Calculated properties

1. La₄Pd₁₂Ga (space group No. 229): DFT (r2SCAN) interband ε2 (0.5 eV) 34, interband ε2 (0.75 eV) 24, interband ε2 (1 eV) 26, interband ε2 (1.25 eV) 23, interband ε2 (1.5 eV) 17, interband ε2 (2 eV) 16
2. Na2RaSiO4 (space group I-42m): DFT (r2SCAN) volume 14.7 Å³/atom